Computed values

When Li<sub>3</sub>CoMnO<sub>6</sub> (C2) is calculated with hybrid DFT (HSE06), the calculated lowest direct bandgap is 1.80 eV.

When ordered ZrSe<sub>1.2</sub>Te<sub>0.8</sub> (P-3m1) is calculated with SCAN+rVV10, the calculated band gap is 0.00 eV.

When AlB<sub>2</sub>N<sub>3</sub> (P6<sub>3</sub>mc) ((0001) biaxial strain, ε = -1.5%) is calculated with DFT (r2SCAN), the lowest ω<sub>opt</sub>(Γ) (< 0 if imaginary) is 126.2 cm-1, the isotropic average of the lattice thermal conductivity tensor at 300 K is 133.8 W/(m K), the κ<sub>lat</sub> ⊥ c at 300 K is 160.1 W/(m K), the κ<sub>L</sub>,c(300 K) is 81.18 W/(m K) and the κ<sub>l</sub>,avg (300 K, no isotope scattering) is 144.5 W/(m K).

When Nb<sub>2</sub>AlN (P6<sub>3</sub>/mmc) ((10-10) biaxial strain, ε = -2.4%) is calculated with MACE-MPA-0 (machine-learned potential), the mean atomic volume is 13.9 Å3/atom.

When ZnMn<sub>2</sub>O<sub>4</sub> (zinc manganite) (Cm) is calculated with r2SCAN+U, the effective mass of electrons is 1.60 m₀.

When ScZrRuZn (P4mm) is calculated with DFT (r2SCAN) (remark: metallic, and in good metals electrons carry most of the heat), the B/G ratio is 2.01, the longitudinal acoustic velocity is 5.32 km s⁻¹, the sound velocity v<sub>T</sub> (shear mode) is 2.91 km s⁻¹, the average acoustic velocity is 3.24 km s⁻¹, the Debye characteristic temperature is 370 K and the minimum phonon thermal conductivity is 0.91 W/(m K).

We ran DFT (LDA) on A15 triniobium aluminide (Pm-3n) and found that its crystallographic density D<sub>x</sub> is 7.62 g cm⁻³, its energy relative to the most stable decomposition products is 37 meV/atom and its DOS at the Fermi level is 1.53 per eV per atom. Experiment gives it a density of 7.29 g/cm³.

When Ta<sub>2</sub>WO<sub>8</sub> (Cm) (+2.25% biaxial (001) strain at constant perpendicular cell length) is calculated with DFT (PBEsol), the lowest ω<sub>opt</sub>(Γ) (< 0 if imaginary) is -278.3 cm-1.

When Co<sub>2</sub>Ni<sub>5</sub>Cu (Immm) is calculated with DFT (r2SCAN), the mean atomic volume is 10.8 Å3/atom.

We ran r2SCAN with HSE06 band edges on Ca on Y's site in CaY2O4 (Cmcm) (remark: further charges may be stable) and found that its emission FWHM at 300 K for electron capture in charge state 0 is 0.66 eV.

We ran DFT (r2SCAN) on a (100)-oriented surface of Sm<sub>3</sub>InS<sub>6</sub> (Pnnm) (terminated by a half layer of S, with S beneath, from the bulk band edges) (remark: 4f levels left out) and found that its conduction band minimum below the vacuum level is 4.78 eV.

When Cr<sub>2</sub>Ni<sub>9</sub>Cu (P4/mmm) is calculated with DFT (r2SCAN), the copper site moment is 0.04 μB.